First-principles data

Within HSE06 hybrid DFT, Np₃K₅O₁₂ (space group P6̄2m) is found to have a theoretical band gap in one spin channel of 3.60 eV.
Within HSE06 hybrid DFT, Pa₃LiRb₄S₈ (space group R3̄m) is found to have a theoretical band gap in one spin channel of 3.37 eV.
PaZnBa₂O₆ (space group Fm3̄m) was studied in HSE06 hybrid DFT, where its theoretical band gap in one spin channel equals 5.15 eV.
MnNaKS₃ (space group Cmcm) was studied in HSE06 hybrid DFT, where its theoretical band gap in one spin channel equals 2.69 eV.
Within HSE06 hybrid DFT, inverse spinel Co₂NiO₄ (space group P4₁22) is found to have a theoretical band gap in one spin channel of 3.51 eV.
U₄CeO₁₀ (space group I4/mmm) was studied in HSE06 hybrid DFT, where its theoretical band gap in one spin channel equals 5.41 eV.
Within HSE06 hybrid DFT, Ni₈La₁₆O₃₃ (space group I4̄) is found to have a theoretical band gap in one spin channel of 4.31 eV.
Ni3O4 (space group Fd-3m) was studied in HSE06 hybrid DFT, where its theoretical band gap in one spin channel equals 5.18 eV.
MnSiTe₃ (space group R3̄) was studied in HSE06 hybrid DFT, where its theoretical band gap in one spin channel equals 1.70 eV.
Within HSE06 hybrid DFT, AcZn₃Cs₂F₁₂ (space group R3̄m) is found to have a theoretical band gap in one spin channel of 7.84 eV.
FeCo₃Cs₂F₁₂ (space group R3̄m) was studied in HSE06 hybrid DFT, where its theoretical band gap in one spin channel equals 3.81 eV.
Rb3KZn2F9 (space group P-3m1) was studied in HSE06 hybrid DFT, where its theoretical band gap in one spin channel equals 7.76 eV.